Q: What does MACE-MPA-0 (machine-learned potential) give for V3InO6 [R3]?
A: The lowest q = 0 optical phonon frequency ν_opt (minus sign if imaginary) is 133.5 cm⁻¹.

Task: estimate the GAM result for Ca3BiBrCl2 [P4/mmm].
Answer: lowest q = 0 optical phonon frequency ν_opt (minus sign if imaginary) -92.35 cm⁻¹, relative permittivity εr (electronic contribution, averaged over directions) 4.955, long-wavelength refractive index n∞ averaged over polarisation directions 2.226 and refractive index difference ne − no -0.067

Q: What does DFT (PBEsol) give for Cu2Al3 [P-3m1] (+2% uniaxial strain along [11-20], other dimensions held)?
A: The lowest q = 0 optical phonon frequency ν_opt (minus sign if imaginary) is 111.0 cm⁻¹.

Task: estimate the EAM (force field) result for TiAu4 [I4/m] (-0.75% uniaxial strain along [100]).
Answer: lowest q = 0 optical phonon frequency ν_opt (minus sign if imaginary) 71.62 cm⁻¹